Computed values

rVV10 gives CH6F6N3As (R-3m) a volume of the conventional unit cell (hexagonal axes) of 981.5 Å³ and a number of formula units Z of 6.
SCAN+rVV10 gives Al1 Nb1 O6 Sn2 (No. 25) a volume of the conventional unit cell of 124.2 Å³, a number of formula units Z of 1 and a volume per atom of 12.42 Å³.
SevenNet-0 (machine-learned potential) predicts that H6 Ir1 Pb1 Rb1 (No. 216) has a volume of the conventional unit cell (Z = 4) of 477.9 Å³.
MACE-MPA-0 (machine-learned potential) predicts that Cr1 Mo1 O6 (No. 123) has a volume of the conventional unit cell of 109.3 Å³ and a number of atoms in the cell of 8.
r2SCAN meta-GGA predicts that Ba1 In2 O3 (No. 182) has a volume of the conventional unit cell of 244.6 Å³, a number of formula units Z of 2 and a volume per atom of 20.38 Å³.
DFT (PBEsol) gives Al5 As4 P1 (No. 119) a volume of the conventional unit cell of 446.8 Å³, a number of formula units Z of 2 and a volume per atom of 22.34 Å³.
DFT (PBEsol) gives As2 Cu2 Pb1 Sr1 (No. 164) a volume of the conventional unit cell of 127.1 Å³ and a number of atoms in the cell of 6.
r2SCAN meta-GGA gives C2 P2 Ti3 V1 (No. 156) a volume of the conventional unit cell (8 atoms) of 97.22 Å³.